{"compound": "scheelite-type YVO4", "space_group": "I41/a", "system": "interstitial Cl", "method": "r²SCAN", "remark": "with the framework broken", "binding energy (BE) of one additional Cl atom [eV]": -4.59}